Calculated properties

Q: What does DFT (LDA) give for AuCl3 (space group P2_1/c) (+3% equibiaxial strain in (001))?
A: The mean electron effective mass is 1.86 m_e.

Q: What does r²SCAN+rVV10 give for AlLaBa2Se5 (space group Cmc2_1)?
A: The mean electron effective mass is 0.50 m_e.

Task: estimate the DFT-r2SCAN result for AgPdSc (space group Cmcm).
Answer: elastic constant (C44) 33.7 GPa, elastic constant (C55) 47.4 GPa and elastic constant (C66) 57.4 GPa

Q: What does DFT-r2SCAN give for VCrRhPt (space group I-4m2)?
A: The reflectance (450 nm) is 65 %, the reflectance (550 nm) is 60 %, the reflectance (633 nm) is 59 % and the reflectance (650 nm) is 59 %.

Q: What does DFT-HSE06 give for TlCdFI2 (space group P21/m)?
A: The calculated smallest direct gap is 3.279 eV.

Task: estimate the DFT-HSE06 result for Sn2ZnY (space group P4/nmm) (+1% biaxial (001) strain at constant perpendicular cell length).
Answer: lowest optical phonon at the zone centre (negative if imaginary) 57.55 cm⁻¹

Task: estimate the DFT-r2SCAN result for YFeAl5 (space group P4/mmm).
Answer: unscreened plasma energy of free electrons 2.70 eV, least unscreened plasma energy over polarisations 2.64 eV, lowest plasmon 15.74 eV, sunlight absorbed by an opaque piece 43 %, daylight through a 10 nm film 21 % and width of hyperbolic range 0.00 eV

Q: What does DFT-r2SCAN give for ScMgAl4 (space group F-43m)?
A: The permittivity at 633 nm (ε1) is -12 and the permittivity at 633 nm (ε2) is 29.

Task: estimate the DFT-r2SCAN result for SnAg2Sc3 (space group Cmmm).
Answer: interband ε2 (3 eV) 8.8 and interband ε2 (5 eV) 7.8

Task: estimate the PBEsol, at the ground state's structure result for CaYAlO4 (space group Pnma).
Answer: estimated depth of Ce³⁺'s 5d level below the conduction band 0.02 eV

Task: estimate the r²SCAN+rVV10 result for AlGeTe3 (space group R-3).
Answer: volume 29.5 Å³/atom

Q: What does r²SCAN+U give for Ba3LaMo3O12 (space group P-1)?
A: The volume is 13.9 Å³/atom.